Simulation summary

compound, space group, system, functional, remark, result
Ag3Cu2Pd3, Immm, -, r²SCAN, -, unscreened free-electron (Drude) plasma energy 5.83 eV; smallest principal value of unscreened ħω_p 5.13 eV; localised surface plasmon Q factor (−ε_1/ε_2) for 633 nm light 0.51; α_s (opaque sample) 34 %; daylight transmission at 10 nm thickness 31 %; width of the hyperbolic frequency range 0.00 eV
bismuth oxytelluride, I4/mmm, substitutional Zn on the Bi site, "the study of a defect (r2SCAN, against HSE06's band edges)", -, defect formation energy at mid-gap under the most favorable growth conditions 1.07 eV
C11H13NO3S, P-1, -, r2SCAN+rVV10, -, mean Bader charge on carbon atoms 0.15 e; mean Bader charge on hydrogen atoms 0.05 e; mean Bader charge on oxygen atoms -1.31 e; mean Bader charge on nitrogen atoms -1.40 e; mean Bader charge on sulfur atoms 3.10 e
SrTaAsO6, P312, -, r²SCAN, -, energy separation between the two highest valence bands 0.00 eV
HfZrCTe, R3m, -, r²SCAN, -, real part of the dielectric function at 633 nm 5.1; ε″(633 nm) 15
MnWO4, P2/c, -, HSE06+D3, D3 may have made this false, calculated VBM–CBM gap 3.4 eV
MgLiNaF4, Imma, -, r²SCAN, -, minimum Mg–F interatomic distance 1.96 Å; minimum Li–F interatomic distance 2.04 Å; minimum Na–F interatomic distance 2.13 Å
ThSe2Br2, P-1, -, "HSE06, with r2SCAN's spin-orbit correction", -, calculated bandgap of the PV cell absorber 2.78 eV
D022 InPd3, -, "substitutional Sn on the Pd site (site 2 of 2), 1 out of 24", BEEF-vdW, doubtful: it includes the strain energy of another functional's geometry, substitution energy 0.3 eV
Pm-3m RuAl(110) on P21/m TiS3(001), -, -, r2SCAN+rVV10 with HSE06 band edges, this method failed a lab check: a barrier's change between two metals on one substrate, Schottky barrier Φ_n 0.15 eV; Schottky barrier Φ_p 0.94 eV
"melt-quenched amorphous Ge–Sb–Te (45 at.% Ge, 18 at.% Sb and 37 at.% Te)", -, -, r2SCAN+rVV10, a learned potential made the glass; this method failed its lab check; its conductivities tend to be low, vibrational thermal conductivity at 600 K in the Allen–Feldman model 0.167 W/m·K
Pt6BaB3, P1, -, r²SCAN, -, Im ε_inter at ħω = 3 eV 13; Im ε_inter at ħω = 5 eV 7.4